Calculated properties

CaZr3N4 (space group No. 194) was studied in r2SCAN, where its zirconium 4d occupation number per atom equals 2.3, its barycentre of the filled part of the Zr 4d band referenced to the Fermi energy equals -4.37 eV, its nitrogen 2p occupation number per atom equals 4.3 and its barycentre of the filled part of the N 2p band referenced to the Fermi energy equals -4.53 eV.

PtInSb (space group No. 216) was studied in r2SCAN, where its platinum 5d occupation number per atom equals 9.0, its barycentre of the filled part of the Pt 5d band referenced to the Fermi energy equals -4.07 eV, its indium 5s occupation number per atom equals 1.2, its barycentre of the filled part of the In 5s band referenced to the Fermi energy equals -6.12 eV, its indium 5p occupation number per atom equals 1.9 and its antimony 5s occupation number per atom equals 1.6.